DFT results

Ta2Ti3WRu6 (No. 71) by HSE06 => DOS near EF (about ±0.4 eV) 0.348 states/eV per atom, energy of mixing ΔE_mix (reference states: Ta5WRu6 and Ti5WRu6, both in space group Immm) 45.80 meV per atom